{"formula": "PbNi3O6", "sg": "Cmcm", "xc": "r2SCAN+rVV10", "total magnetic moment per atom [μ_B/atom]": 0.00}
{"formula": "BaGe5", "sg": "Imma", "xc": "r2SCAN+rVV10", "total magnetic moment per atom [μ_B/atom]": 0.00}
{"formula": "Cs2RbAuGe4", "sg": "Pmmn", "xc": "r2SCAN+rVV10", "total magnetic moment per atom [μ_B/atom]": 0.00}
{"formula": "BaU2O7", "sg": "I4/mmm", "xc": "r2SCAN+rVV10", "total magnetic moment per atom [μ_B/atom]": 0.00}
{"formula": "Gd2LuSi2H4", "sg": "Cmmm", "xc": "DFT (r2SCAN)", "total magnetic moment per atom [μ_B/atom]": 0.00}
{"formula": "SrBiO2Cl", "sg": "C2/m", "xc": "r2SCAN+rVV10", "total magnetic moment per atom [μ_B/atom]": 0.00}
{"formula": "BiCdO3", "sg": "P21/c", "xc": "r2SCAN+D4", "total magnetic moment per atom [μ_B/atom]": 0.00}
{"formula": "EuPt3B", "sg": "Fd-3m", "xc": "DFT (r2SCAN)", "total magnetic moment per atom [μ_B/atom]": 1.38}
{"formula": "Pt5HgSi", "sg": "P4/mmm", "xc": "DFT (r2SCAN)", "total magnetic moment per atom [μ_B/atom]": 0.00}
{"formula": "Li4O(O2)", "sg": "C2/m", "xc": "DFT (r2SCAN)", "total magnetic moment per atom [μ_B/atom]": 0.00}
{"formula": "FeThS3", "sg": "Cmcm", "xc": "r2SCAN+rVV10", "total magnetic moment per atom [μ_B/atom]": 0.00}
{"formula": "MgMoN2", "sg": "P63/mmc", "xc": "DFT (r2SCAN)", "total magnetic moment per atom [μ_B/atom]": 0.00}
{"formula": "V3Ga2Al7", "sg": "Fmmm", "xc": "DFT (r2SCAN)", "total magnetic moment per atom [μ_B/atom]": 0.00}
{"formula": "Mn5P3", "sg": "Imm2", "xc": "DFT (r2SCAN)", "total magnetic moment per atom [μ_B/atom]": 0.54}
{"formula": "Tm2MgNi4In", "sg": "Pmm2", "xc": "DFT (PBEsol)", "remark": "4f moments left out", "total magnetic moment per atom [μ_B/atom]": 0.00}
{"formula": "Bi4CuCoO8", "sg": "P2/c", "xc": "DFT (r2SCAN)", "remark": "the magnetic order is undecided", "total magnetic moment per atom [μ_B/atom]": 0.00}